Calculated properties

DFT (PBEsol) run on tetragonal Au2InPb3 intermetallic [P-4m2] finished: logarithmic average phonon frequency ω_log = 5.4 meV, clean-limit London penetration depth = 41 nm, coherence length ξ of the defect-free superconductor = 470 nm, relative spread of the superconducting gap Δk across the Fermi surface = 10 %, product λ⟨ω²⟩ of EPC constant and mean square phonon frequency = 36 meV²
PBE+D3(BJ) run on monoclinic BiSbS3 [Cm], 2D sheet, 3 layers finished: energy of cleavage = 0.34 J/m²
DFT (PBE) run on monoclinic CaHfSiO5 [C2/c] finished: mean atomic volume = 13.1 Å^3/atom
r2SCAN meta-GGA run on rhombohedral lithium platinum hydride Li2PtH [R-3m] finished: density = 8.15 g cm⁻³, energy above the convex hull of competing phases = 19 meV/atom, energy of cohesion = 3.33 eV per atom, D(EF) = 0.15 per eV per atom
AM05 run on wurtzite ZnTe, -1.2% biaxial strain in the (0001) plane (remark: doubtful) finished: average in-plane stress (σxx + σyy)/2 (tensile > 0) = -1.147 GPa
DFT-LDA run on cubic Be5Pt intermetallic [F-43m] finished: Poisson's ratio (Hill) = 0.138, longitudinal acoustic velocity (polycrystalline average) = 7.337 km s⁻¹, speed of sound (shear waves, polycrystal) = 4.755 km s⁻¹, Debye temperature derived from elastic moduli = 759.8 K
DFT (PBE) run on orthorhombic tantalum oxide Ta2O5(110) [Cmmm], 11.1 Å film finished: calculated band gap Eg = 2.39 eV [experiment: bulk Ta2O5 (phase not stated): band gap 4.2 eV (300 K)]
r²SCAN+rVV10 run on tetragonal calcium europium bismuth oxide Ca2Eu2Bi2O [I4/mmm] finished: K0 = 49 GPa